Simulation summary

When monoclinic ZrPtP2F2 (Pm) is calculated with rev-vdW-DF2, the volume of the unit cell (6 atoms) is 111.4 Å³ and the volume per atom is 18.56 Å³.
When monoclinic HgIn2Sn2 (P21/m) is calculated with r2SCAN+rVV10, the volume of the unit cell is 262.9 Å³ and the number of formula units Z is 2.
When hexagonal ZrNbRh6 (P63/mmc) is calculated with DFT-r2SCAN, the unit-cell volume (Z = 2) is 236.8 Å³.
We ran DFT-r2SCAN on tetragonal ScMgPd4Ga2 (P4/mmm) and found that its unit cell volume is 123.4 Å³ and its number of formula units Z is 1.